Calculated properties

ordered Hg0.5Cd0.5S (No. 31), Sm-on-Hg substitution (Sm_Hg), growth conditions giving the lowest defect formation energy by r²SCAN+rVV10 with HSE06 band edges -> formation energy with Fermi level in mid gap 0.60 eV
CdBeS2 (No. 33), Li-on-Be substitution (Li_Be), growth conditions giving the lowest defect formation energy by r²SCAN with HSE06 band edges -> formation energy with Fermi level in mid gap 0.08 eV
Cu2ZnSnSe3S (No. 1), Li-on-Zn substitution (Li_Zn), growth conditions giving the lowest defect formation energy by r²SCAN with HSE06 band edges -> formation energy with Fermi level in mid gap 0.19 eV
Sr2Ge2Se5 (No. 14), F-on-Se substitution (F_Se), Wyckoff site 4e at 0.32, 0.51, 0.29, growth conditions giving the lowest defect formation energy by r²SCAN+rVV10 with HSE06 band edges (remark: further charges may be stable) -> formation energy with Fermi level in mid gap 0.82 eV
C (carbon) (No. 227), Mg interstitial (Mg_i), growth conditions giving the lowest defect formation energy by r²SCAN with HSE06 band edges (remark: further charges may be stable) -> formation energy with Fermi level in mid gap 17.66 eV
Cd4ZnTe5 (R3m), interstitial Te, in the growth that favours it most by r²SCAN+rVV10 with HSE06 band edges -> formation energy with Fermi level in mid gap 1.49 eV
delafossite YCuO2 (R-3m), Zr on Y's site, in the growth that favours it most by r²SCAN with HSE06 band edges -> formation energy with Fermi level in mid gap 1.59 eV
Mg2Cd3TeS4 (No. 119), S-site vacancy (V_S), Wyckoff 4f, x = 0, y = 0.5, z = 0.64, most favourable chemical potentials for this defect by r²SCAN+rVV10 with HSE06 band edges (remark: further charges may be stable) -> formation energy with Fermi level in mid gap 1.90 eV
cubic SrTiO3 (Pm-3m), interstitial H, in the growth that favours it most by r²SCAN with HSE06 band edges (remark: The perfect crystal gains by a distortion that a defect or a carrier set off in another calculation, so it is probably unstable at 0 K, and these numbers are for the undistorted form) -> formation energy with Fermi level in mid gap 0.37 eV
WZ gallium monoarsenide, Ga self-interstitial (Ga_i), growth conditions giving the lowest defect formation energy by r²SCAN with HSE06 band edges (remark: further charges may be stable) -> formation energy with Fermi level in mid gap 2.30 eV
orthorhombic silicon(IV) selenide, F-on-Se substitution (F_Se), growth conditions giving the lowest defect formation energy by r²SCAN+rVV10 with HSE06 band edges -> formation energy with Fermi level in mid gap 1.73 eV
haidingerite (CaHAsO4·H2O), F-on-O substitution (F_O), Wyckoff position 8d at (0.11, 0.01, 0.66), chemical potential limit that minimizes the defect formation energy by r²SCAN+rVV10 with HSE06 band edges -> formation energy with Fermi level in mid gap 1.01 eV
Zn2GeSiN4 (No. 82), Si-on-Ge antisite defect (Si_Ge), chemical potentials set by the host's decomposition products by r²SCAN with HSE06 band edges -> formation energy with Fermi level in mid gap -0.04 eV
antiperovskite Ca3SnO (Pm-3m), O on Sn's site, in the growth that favours it most by r²SCAN with HSE06 band edges (remark: further charges may be stable) -> formation energy with Fermi level in mid gap 3.23 eV
Ca4GeP4 (No. 137), Ca-site vacancy (V_Ca), growth conditions giving the lowest defect formation energy by r²SCAN with HSE06 band edges (remark: further charges may be stable) -> formation energy with Fermi level in mid gap 2.48 eV
petedunnite (CaZnSi2O6) (No. 15), Co-on-Zn substitution (Co_Zn), growth conditions giving the lowest defect formation energy by r²SCAN with HSE06 band edges (remark: further charges may be stable) -> formation energy with Fermi level in mid gap -0.02 eV